DFT results

Q: What does r²SCAN give for YCuAg [P2_1/c, #14]?
A: The ωp is 3.06 eV, the Fermi velocity vF (rms) is 3.17 ×10⁵ m/s, the resistivity–mean free path product (ρλ) is 18.6 ×10⁻¹⁶ Ω m², the minimum plasma frequency is 2.89 eV, the ħω_p (max) is 3.18 eV and the resistivity–mean free path product along the best axis is 16.7 ×10⁻¹⁶ Ω m².

Task: estimate the r²SCAN result for Ti4CoNi3 [Pmma].
Answer: ωp 3.37 eV, Fermi velocity vF (rms) 2.56 ×10⁵ m/s, resistivity–mean free path product (ρλ) 12.2 ×10⁻¹⁶ Ω m², minimum plasma frequency 3.06 eV, ħω_p (max) 3.90 eV and resistivity–mean free path product along the best axis 9.21 ×10⁻¹⁶ Ω m²